First-principles data

[r2SCAN+rVV10] NbRhGe (P-62m): unit cell volume = 137.9 Å³, number of formula units Z = 3, volume per atom = 15.32 Å³
[r2SCAN+rVV10] Tl6MgI2Br6 (Fm-3m): unit cell volume (Z = 4) = 2360 Å³